Computed values

copper (Cu) (space group Fm3̄m) | r²SCAN | volume of the conventional unit cell (4 atoms) 45.79 Å³
BaGa₆Ir (space group P4/mmm) | SevenNet-0 (machine-learned potential) | volume of the conventional unit cell (8 atoms) 165.5 Å³
Al₃V₄ (space group I4/mmm) | SevenNet-l3i5 (machine-learned potential) | volume of the conventional unit cell (14 atoms) 199.7 Å³ | volume per atom 14.27 Å³
BeLiNaS₂ (space group Ima2) | PBEsol | volume of the conventional unit cell 328.8 Å³ | number of atoms in the cell 20